Computed values

## V3Si on Si(111), with segregated Au
r²SCAN results
interface energy per unit area: 0.65 J m-2

## VSb₂/Ge(100) contact
r²SCAN results
interface energy per unit area: 0.71 J m-2